First-principles data

[r²SCAN] tetragonal Li₂CaZrF₈ (I4̄): electrons per atom (filled shells, Zr 4d) = 1.4, band centre from the valence band top (filled shells, Zr 4d) = -2.76 eV, electrons per atom (filled shells, F 2p) = 5.7, band centre from the valence band top (filled shells, F 2p) = -1.43 eV
[r²SCAN] orthorhombic Th₂Cd₃Sn₃ (Pmmm): electrons per atom (filled shells, Th 6d) = 3.4, band centre from the Fermi level (filled shells, Th 6d) = -2.44 eV, electrons per atom (filled shells, Th 5f) = 0.5, band centre from the Fermi level (filled shells, Th 5f) = -1.15 eV, electrons per atom (filled shells, Cd 4d) = 9.9, band centre from the Fermi level (filled shells, Cd 4d) = -9.14 eV
[r²SCAN] TiFe6P4 (P-6m2): electrons per atom (filled shells, Ti 3d) = 3.0, band centre from the Fermi level (filled shells, Ti 3d) = -2.43 eV, electrons per atom (filled shells, Fe 3d) = 6.9, band centre from the Fermi level (filled shells, Fe 3d) = -2.51 eV, electrons per atom (filled shells, P 3p) = 3.8, band centre from the Fermi level (filled shells, P 3p) = -5.37 eV
[r²SCAN] LaTiPt2Cu (I-4m2): electrons per atom (filled shells, La 5d) = 2.2, band centre from the Fermi level (filled shells, La 5d) = -2.86 eV, electrons per atom (filled shells, La 4f) = 0.2, band centre from the Fermi level (filled shells, La 4f) = -2.44 eV, electrons per atom (filled shells, Ti 3d) = 2.8, band centre from the Fermi level (filled shells, Ti 3d) = -2.31 eV
[r²SCAN] full-Heusler YPd₂Sb: electrons per atom (filled shells, Y 4d) = 2.1, band centre from the Fermi level (filled shells, Y 4d) = -3.19 eV, electrons per atom (filled shells, Pd 4d) = 9.4, band centre from the Fermi level (filled shells, Pd 4d) = -3.28 eV, electrons per atom (filled shells, Sb 5s) = 1.5, band centre from the Fermi level (filled shells, Sb 5s) = -10.21 eV
[r2SCAN+rVV10] monoclinic LiRuCl₆ (C2/m): electrons per atom (filled shells, Ru 4d) = 6.1, band centre from the valence band top (filled shells, Ru 4d) = -3.80 eV, electrons per atom (filled shells, Cl 3p) = 5.3, band centre from the valence band top (filled shells, Cl 3p) = -1.91 eV
[r²SCAN] HfTaNb14 (Cmmm): electrons per atom (filled shells, Hf 5d) = 3.0, band centre from the Fermi level (filled shells, Hf 5d) = -1.65 eV, electrons per atom (filled shells, Ta 5d) = 3.9, band centre from the Fermi level (filled shells, Ta 5d) = -1.61 eV, electrons per atom (filled shells, Nb 4d) = 4.2, band centre from the Fermi level (filled shells, Nb 4d) = -1.63 eV
[r2SCAN+U] triclinic NiV₁₁O₁₈ (P1): electrons per atom (filled shells, Ni 3d) = 8.2, band centre from the Fermi level (filled shells, Ni 3d) = -4.05 eV, electrons per atom (filled shells, V 3d) = 3.1, band centre from the Fermi level (filled shells, V 3d) = -2.90 eV, electrons per atom (filled shells, O 2p) = 5.0, band centre from the Fermi level (filled shells, O 2p) = -4.89 eV